First-principles data

monoclinic CsNaZnCl$_4$ in P2$_1$/m was studied in r2SCAN+rVV10, where its hole mass (along b) equals 0.77 m_e and its hole mass (at 7° from the normal to the bc plane) equals 18 m_e.

Within r2SCAN+rVV10, P21/m HfTe3(10-1) on Fm-3m CeO2(110) is found to have a shortest distance across of 2.19 Å and an interface dipole of 1.25 eV.

orthorhombic RbSH·H$_2$O in Cmc2$_1$ was studied in r2SCAN+rVV10, where its energy above hull equals 14 meV/atom, its cohesive energy equals 3.28 eV/atom and its density equals 2.37 g/cm³.

Within r2SCAN shifted to the HSE06 gap, RbY3F10 in Fm-3m is found to have a refractive index at long wavelengths of 1.52, an electronic permittivity of 2.30, a refractive index at 589 nm of 1.52, a Abbe number of 100, an onset of direct absorption at 1 per μm of 9.57 eV and a calculated onset above band gap of 0.26 eV.

The (001) surface plane of orthorhombic Sc$_5$As$_4$Te in Immm (half a layer of ScTe termination above As) was studied in r²SCAN, where its outer atoms move out from slab middle (Sc) equals -0.44 Å and its outer atoms move out from slab middle (Te) equals 0.22 Å.

rhombohedral Nb$_4$MoSe$_{10}$ in R3m was studied in r2SCAN+rVV10, where its mean Bader charge (Nb) equals 1.52 e, its mean Bader charge (Mo) equals 1.10 e and its mean Bader charge (Se) equals -0.72 e.

tetragonal Ga$_2$NpCl$_6$ in P4$_2$/mnm was studied in r2SCAN+U, where its energy above hull equals 210 meV/atom and its density equals 3.34 g/cm³.

tetragonal CaRhGeN in P4/nmm was studied in TPSS, where its calculated band gap equals 0.0 eV.

orthorhombic Cs$_2$Zn$_3$O$_4$ in Ibam (temperature: 300 K) was studied in r²SCAN, where its median speed (heat carriers along the worst direction) equals 1.7 km/s and its median lifetime (heat carriers along the worst direction) equals 9.3 ps.

orthorhombic MgZn$_2$SSe$_2$ in Cmc2$_1$ was studied in r2SCAN+SOC (remark: doubtful: it includes the strain energy of another functional's geometry), where its energy of formation equals -1.1 eV/atom.

Rb4KCu3F12 in I4/mmm was studied in r2SCAN shifted to the HSE06 gap, where its refractive index at long wavelengths equals 1.90, its electronic permittivity equals 3.61, its refractive index at 589 nm equals 3.27, its birefringence at long wavelengths equals 0.365, its birefringence at 589 nm equals 2.109 and its onset of direct absorption at 1 per μm equals 1.95 eV.

rhombohedral Hf$_2$AuC in R$\bar{3}$m was studied in r²SCAN, where its field gradient Vzz (Hf) equals 7.98 ×10²¹ V/m², its field gradient's asymmetry (Hf) equals 0.00, its quadrupole coupling size (Hf) equals 650 MHz, its highest NQR line (Hf) equals 139 MHz and its field gradient's asymmetry (C) equals 0.00.